Computed values

Q: What does DFT (r2SCAN) give for Y$_6$C$_3$TeS$_2$ (C2/m)?
A: The hull distance is 42 meV per atom, the cohesive energy is 5.99 eV per atom, the electronic DOS g(E$_F$) is 0.016 per eV per atom, the bare electronic specific heat coefficient γ is 0.5 mJ/(mol K²), the D$_{calc}$ is 5.20 g/cm3 and the formation energy with SOC is -1.347 eV per atom.

Task: estimate the PBEsol+DMFT result for VSe$_2$ (R3m) (at p = 2 GPa).
Answer: Sommerfeld coefficient 13.638 mJ/(mol K²)